Crystal  Symmetry  Theory  Volume of the unit cell (16 atoms) [Å³]
ordered Ga₀.₅Al₀.₅N  Pna2₁, no. 33  r²SCAN+rVV10  173.3